Simulation summary

DFT (r2SCAN) predicts that Ni2AuZn8 in C2/m has an unscreened plasma frequency of 6.53 eV, a square root of the mean-square Fermi velocity of 8.62 ×10⁵ m/s, a ρ0 × λ of 10.9 ×10⁻¹⁶ Ω m², a lowest Drude plasma frequency of 5.43 eV, a largest intraband plasma frequency of 7.63 eV and a ρ0λ along the best axis of 8.63 ×10⁻¹⁶ Ω m². DFT (r2SCAN) predicts that Ca4Pd2Ag in Cm has an unscreened plasma frequency of 2.90 eV, a square root of the mean-square Fermi velocity of 4.84 ×10⁵ m/s, a ρ0 × λ of 30.9 ×10⁻¹⁶ Ω m², a lowest Drude plasma frequency of 2.63 eV, a largest intraband plasma frequency of 3.25 eV and a ρ0λ along the best axis of 25.8 ×10⁻¹⁶ Ω m².